Calculated properties

Compound	Space group	Theory	E_form [eV per atom]
MgYInSiO₆	R3	SevenNet-l3i5+D3(BJ) (machine-learned potential)	-2.68